Within r²SCAN+rVV10, a Mn₂Cr₃(210) slab in P-42₁m is found to have a surface formation energy of 2.2 J/m^2.
MgAu2Ge in P21/m was studied in r2SCAN meta-GGA, where its bulk resistivity times mean free path along the axis where the product is largest equals 17.1 ×10⁻¹⁶ Ω m².
Within r²SCAN with HSE06 band edges, N on O's site in kyanite (Al2SiO5) in P-1 (site 2i at 0.26 0.5 0.72, in the growth that favours it most) is found to have a formation energy (E_F = E_g/2) of 1.77 eV.
CB electrons in CsICl₂ in R-3m was studied in r²SCAN + spin-orbit coupling, where its (S²σ/τ)_max at T = 300 K equals 31 ×10¹⁰ W/(m K² s), its (S²σ/τ)_max at T = 600 K equals 47 ×10¹⁰ W/(m K² s) and its (S²σ/τ)_max at T = 900 K equals 44 ×10¹⁰ W/(m K² s).
Within r2SCAN meta-GGA, Nb₂ZrO₅ in I-4m2 is found to have a total magnetic moment per atom of 0.0 μB per atom.
V₂ZnO₄ in P1 was studied in r²SCAN+U, where its VBM offset between the two spin channels equals 0.00 eV and its opposite-spin CBM relative to the overall CBM equals 0.03 eV.
Hg₄STe₃ in R3m was studied in Stillinger-Weber (force field), where its Voigt–Reuss–Hill shear modulus equals 15.88 GPa, its aggregate Young's modulus Y (VRH) equals 42.86 GPa, its C11 equals 71.11 GPa, its C12 equals 37.59 GPa, its C13 equals 34.13 GPa and its C33 equals 73.29 GPa.
CB electrons in Mo₂MgO₇ in P2₁/c was studied in r²SCAN + spin-orbit coupling, where its (S²σ/τ)_max at T = 300 K equals 12 ×10¹⁰ W/(m K² s), its (S²σ/τ)_max at T = 600 K equals 18 ×10¹⁰ W/(m K² s) and its (S²σ/τ)_max at T = 900 K equals 18 ×10¹⁰ W/(m K² s).
Within r2SCAN meta-GGA, C₁₄H₁₈N₄O₂ in P-1 is found to have a r²SCAN bandgap excluding SOC of 1.73 eV.
Within r²SCAN+rVV10 shifted to the HSE06 gap, K₃At₂Cl in P-3m1 is found to have an optical absorption edge at 1 μm⁻¹ (direct transitions only) of 4.02 eV, a calculated blueshift of the absorption onset from the bandgap of 0.04 eV, an optical absorption edge at 10 μm⁻¹ (direct transitions only) of 5.24 eV, an optical absorption coefficient for vertical transitions at a wavelength of 589 nm of 0.00 per μm and an ideal solar cell efficiency for a 0.5 μm thick absorber with direct absorption only of 0.0 %.
RuMnCaSi₂ in I-4m2 (parallel spin configuration) was studied in DFT-LDA, where its calculated bandgap energy equals 0.0 eV.
TiScP₂ in I4₁/amd was studied in DFT (PBEsol), where its DOS near E_F (about ±0.2 eV) equals 0.426 states/eV per atom, its Voigt–Reuss–Hill shear modulus equals 77.58 GPa, its aggregate Young's modulus Y (VRH) equals 192.6 GPa, its C11 equals 304.7 GPa, its C12 equals 31.92 GPa and its C13 equals 35.78 GPa.
SnTi₃ in P4/mmm was studied in AM05, where its DOS near E_F (about ±0.2 eV) equals 1.465 states/eV per atom and its ⟨v_F⟩ equals 1.931 10⁵ m/s.
Interstitial F in zinc-blende GaAs in F-43m was studied in r²SCAN with HSE06 band edges (remark: further charges may be stable), where its (+1/-1) transition level above the valence band equals 0.06 eV and its (+1/-1) transition level below the conduction band equals 1.29 eV.
Cr₂Mo₆V₃ in C2/m was studied in r2SCAN meta-GGA (remark: metallic, and in good metals electrons carry most of the heat), where its B/G equals 1.96, its longitudinal elastic wave velocity (v_l) equals 6.24 km/s, its S-wave velocity V_S equals 3.44 km/s, its average speed of sound equals 3.83 km/s, its Debye temperature θ_D equals 468 K and its theoretical minimum κ_L equals 1.2 W/m·K.
Al₅Cu₅Ba₂ in Amm2 was studied in r2SCAN meta-GGA, where its DOS at E_F equals 0.31 per eV per atom.
Within DD-RSH-CAM, H at an interstitial site in ZnBa₂O₃ in C2/c is found to have a (+1/-1) transition level above the valence band of 3.99 eV and a (+1/-1) transition level below the conduction band of 1.81 eV.
Within r2SCAN meta-GGA, BeRb₂O₂ in Ibam is found to have an electron band mass of 0.47 m0.
Sr₂RbIO₆ in P2₁/c was studied in r2SCAN meta-GGA, where its energy above the convex hull equals 0.0 meV atom⁻¹, its cohesion energy equals 4.17 eV/atom, its crystallographic density D_x equals 4.94 g/cm^3 and its formation enthalpy with spin-orbit coupling equals -1.892 eV/atom.
Co₂MoNb₂Ta in Fmm2 was studied in r2SCAN meta-GGA, where its E_form equals -0.1 eV/atom.
AuCu₅Pt₁₄Na₉Rb in C2/m was studied in DFT (PBEsol), where its crystallographic density D_x equals 11.44 g/cm^3, its E_compound − E_competing phases equals 44 meV atom⁻¹ and its DOS at E_F equals 0.41 per eV per atom.
Within r²SCAN+rVV10, CdAlBr4 in P-1 is found to have a DOS effective mass m*_DOS (holes) of 8.2 m0, an effective density of states for holes at T = 300 K of 5.9e+20 cm^-3 and an energy separation between the two highest valence bands of 0.89 eV.
Within r²SCAN+U, Li3Cu4CoO8 in C2/m is found to have an E_form of -1.3 eV/atom.
Within r2SCAN meta-GGA, Pd₃Ca₂Sb in R-3m is found to have a mean atomic volume of 20 Å³ per atom.